| compound | symmetry | system | method | remark | result |
|---|---|---|---|---|---|
| CuBSeS | Cc, #9 | fluorine at the sulfur position | r2SCAN with HSE06 band edges | further charges may be stable | transition level above valence band (+1/-1) 1.43 eV; transition level below conduction band (+1/-1) 0.95 eV |
| WO(P2O7) | C2/m, #12 | interstitial copper atom | DFT-HSE06 | further charges may be stable | transition level above valence band (+2/+1) 1.99 eV; transition level below conduction band (+2/+1) 1.60 eV; transition level above valence band (+1/0) 3.04 eV; transition level below conduction band (+1/0) 0.55 eV |
| a-O-In-Ga-Zn (14.3 at.% In, 14.3 at.% Ga and 14.3 at.% Zn, balance O) | - | tungsten at the gallium position, site-averaged | DFT-r2SCAN | the same calculation in HSE06 failed its lab check; a learned potential made the glass | transition level above valence band (+3/+2) 1.90 eV; transition level above valence band (+3/+1) 1.74 eV |
| 4H-SiC | - | copper at the carbon position, Wyckoff site 2a, x = 0, y = 0, z = 0.19 | r2SCAN with HSE06 band edges | further charges may be stable | transition level above valence band (+3/+2) 1.23 eV; transition level below conduction band (+3/+2) 1.91 eV; transition level above valence band (+2/+1) 1.35 eV; transition level below conduction band (+2/+1) 1.79 eV; transition level above valence band (+1/0) 1.87 eV; transition level below conduction band (+1/0) 1.27 eV |
| MgHg2Se3 | Imm2 | Nd on Hg's site | DFT-HSE06 | 4f levels left out | transition level above valence band (+1/0) 0.97 eV; transition level below conduction band (+1/0) 0.00 eV |
| BiS2 | C2/m, #12 | interstitial hydrogen atom | r2SCAN+rVV10 with HSE06 band edges | - | transition level above valence band (+1/-1) 1.24 eV; transition level below conduction band (+1/-1) 0.45 eV |
| CaHfTi2O7 | P-1 | Hf on Ca's site, site 2i at 0.25 0.5 0.5 | r2SCAN with HSE06 band edges | further charges may be stable | transition level above valence band (+2/+1) 3.77 eV; transition level below conduction band (+2/+1) 0.86 eV |
| Ag2CdSnS4 | Pc, #7 | lithium at the cadmium position | DFT-HSE06 | further charges may be stable | transition level above valence band (+1/-1) 0.17 eV; transition level below conduction band (+1/-1) 1.42 eV |
| erbium pyrogermanate (Er2Ge2O7) | - | aluminum at the germanium position | r2SCAN with HSE06 band edges | further charges may be stable; 4f levels left out | transition level above valence band (0/-1) 1.43 eV; transition level below conduction band (0/-1) 4.34 eV |
| Cu2CdSnS4 | Pmn21 | Dy on Cd's site | r2SCAN with HSE06 band edges | 4f levels left out | transition level above valence band (+1/0) 1.12 eV; transition level below conduction band (+1/0) 0.01 eV |
| Cu2InAlSe4 | I-4, #82 | interstitial hydrogen atom | r2SCAN with HSE06 band edges | - | transition level above valence band (+1/-1) 0.98 eV; transition level below conduction band (+1/-1) 0.49 eV |
| NaPr(SeO4)2 | P-1, #2 | fluorine at the oxygen position, on the 2i (0.44, 0.41, 0.18) site | DFT-HSE06 | 4f levels left out | transition level above valence band (+1/-1) 2.86 eV; transition level below conduction band (+1/-1) 2.92 eV |
| KNaLaNbO5 | P4/nmm, #129 | interstitial hydrogen atom | DFT-HSE06 | - | transition level above valence band (+1/-1) 3.46 eV; transition level below conduction band (+1/-1) 1.61 eV |
| Mg2ZnS3 | Cc, #9 | zinc-on-sulfur antisite defect, Wyckoff site 4a, x = 0.38, y = 0.08, z = 0.13 | DD-RSH-CAM | further charges may be stable | transition level above valence band (0/-1) 4.26 eV; transition level below conduction band (0/-1) 0.79 eV; transition level above valence band (-1/-2) 5.00 eV; transition level below conduction band (-1/-2) 0.05 eV |
| corundum (Al2O3) | - | native oxygen interstitial adjacent to a native oxygen interstitial | DFT-r2SCAN | - | transition level above valence band (+2/+1) 0.27 eV; transition level above valence band (+1/0) 0.69 eV; transition level above valence band (0/-2) 3.23 eV |
| c-BN | - | carbon at the nitrogen position | r2SCAN with HSE06 band edges | further charges may be stable | transition level above valence band (0/-1) 1.31 eV; transition level below conduction band (0/-1) 4.48 eV |
| LuYO2(O2) | Cm | N on O's site, site 2a at 0.59 0 0.78 | DFT-HSE06 | - | transition level above valence band (0/-1) 2.68 eV; transition level below conduction band (0/-1) 3.18 eV |
| 2H-MoS2 | P63/mmc | Nb on Mo's site next to P on S's site | DFT-r2SCAN | - | transition level above valence band (0/-1) 0.07 eV; transition level above valence band (-1/-2) 0.40 eV |
| ordered Bi2Se1.5S1.5 | Pmc2_1, #26 | selenium-on-bismuth antisite defect, Wyck. 2b, frac. coords. 0.5 0.21 0.65 | r2SCAN+rVV10 with HSE06 band edges | - | transition level above valence band (+1/-1) 1.03 eV; transition level below conduction band (+1/-1) 0.65 eV |
| GaAlSb2 | P-4m2 | Sb vacancy | DFT-HSE06 | - | transition level above valence band (+1/0) 0.64 eV; transition level below conduction band (+1/0) 0.45 eV; transition level above valence band (0/-1) 0.80 eV; transition level below conduction band (0/-1) 0.30 eV; transition level above valence band (-1/-2) 0.84 eV; transition level below conduction band (-1/-2) 0.26 eV |
| Ba3SiO5 | I4/mcm, #140 | silicon vacancy defect | r2SCAN with HSE06 band edges | further charges may be stable | transition level above valence band (+2/+1) 0.57 eV; transition level below conduction band (+2/+1) 4.45 eV; transition level above valence band (+1/0) 1.30 eV; transition level below conduction band (+1/0) 3.71 eV; transition level above valence band (0/-2) 1.50 eV; transition level below conduction band (0/-2) 3.51 eV |
| Ruddlesden–Popper NaNdTiO4 | P4/nmm, #129 | magnesium at the neodymium position | r2SCAN with HSE06 band edges | further charges may be stable; The perfect crystal gains by a distortion that a defect or a carrier set off in another calculation, so it is probably unstable at 0 K, and these numbers are for the undistorted form; 4f levels left out | transition level above valence band (0/-1) 1.30 eV; transition level below conduction band (0/-1) 2.99 eV |
| CaCdSn2Se4 | P2/m | Sn vacancy, site 1f at 0 0.5 0.5 | DFT-HSE06 | - | transition level above valence band (0/-1) 0.00 eV; transition level below conduction band (0/-1) 0.27 eV; transition level above valence band (-1/-2) 0.00 eV; transition level below conduction band (-1/-2) 0.27 eV |
| Na3As-type Rb3Sb | - | oxygen at the antimony position | DFT-HSE06 | - | transition level above valence band (+1/0) 0.63 eV; transition level below conduction band (+1/0) 0.02 eV |